compound; space group; method; result
TaRh6Pt5; Cmmm; r²SCAN; "energy above hull 26 meV/atom; cohesive energy 6.03 eV/atom; states at Fermi level 1.07 per eV per atom; unenhanced Sommerfeld coefficient 30.4 mJ/(mol K²); density 16.79 g/cm³; formation energy with spin-orbit coupling -0.286 eV/atom"
BaGd2Te4; Pnma; r2SCAN+rVV10; "isochoric heat capacity (50 K) 100.8 J/(mol K); isochoric heat capacity (100 K) 149.1 J/(mol K); isochoric heat capacity (200 K) 167.3 J/(mol K); isochoric heat capacity (298 K) 171.5 J/(mol K); isochoric heat capacity (600 K) 173.6 J/(mol K); isochoric heat capacity (1000 K) 174.3 J/(mol K)"
ZrNiAl4; Cmcm; r²SCAN; "energy above hull 76 meV/atom; cohesive energy 4.64 eV/atom; states at Fermi level 0.30 per eV per atom; unenhanced Sommerfeld coefficient 4.26 mJ/(mol K²); density 4.51 g/cm³"
Rb4NpF10; I4/m; r2SCAN+U; "energy above hull 27 meV/atom; states at Fermi level 0.52 per eV per atom; unenhanced Sommerfeld coefficient 18.4 mJ/(mol K²); density 4.24 g/cm³; states at Fermi level with spin-orbit coupling 0.52 per eV per atom"